DFT results

- Zn3CdAs8 (P-3m1): MACE-MPA-0 (machine-learned potential) enthalpy of formation 0.11 eV atom⁻¹